DFT results

B20 RuGe (space group P213, no. 198), conduction electrons | HSE06 with spin–orbit coupling | Seebeck coefficient at 300 K (doping 1e+18 per cm³) -768 μV/K | Seebeck coefficient at 300 K (doping 1e+19 per cm³) -570 μV/K | Seebeck coefficient at 300 K (doping 1e+20 per cm³) -372 μV/K | Seebeck coefficient at 300 K (doping 1e+21 per cm³) -176 μV/K